DFT results

At the r2SCAN level, GaIn$_2$Ni$_2$ [Immm] shows a Ni-3d N(E$_F$) per eV per Ni atom of 0.52, an In-5s N(E$_F$) per eV per In atom of 0.062, an In-5p N(E$_F$) per eV per In atom of 0.23, a Ga-4s N(E$_F$) per eV per Ga atom of 0.073 and a Ga-4p N(E$_F$) per eV per Ga atom of 0.20.
At the r2SCAN level, Ba2SrPt4Sn3 [P-4m2] shows a Ba-5d N(E$_F$) per eV per Ba atom of 0.55, a Sr-4d N(E$_F$) per eV per Sr atom of 0.33, a Pt-5d N(E$_F$) per eV per Pt atom of 0.29, a Sn-5s N(E$_F$) per eV per Sn atom of 0.047 and a Sn-5p N(E$_F$) per eV per Sn atom of 0.63.
At the r2SCAN level, RhY$_3$Se$_2$ [Immm] shows an Y-4d N(E$_F$) per eV per Y atom of 0.73, a Rh-4d N(E$_F$) per eV per Rh atom of 0.13 and a Se-4p N(E$_F$) per eV per Se atom of 0.074.
At the r2SCAN level, AgPd$_9$Cr$_2$ [P4/mmm] shows a Cr-3d N(E$_F$) per eV per Cr atom of 1.77, a Pd-4d N(E$_F$) per eV per Pd atom of 1.27 and an Ag-4d N(E$_F$) per eV per Ag atom of 0.13.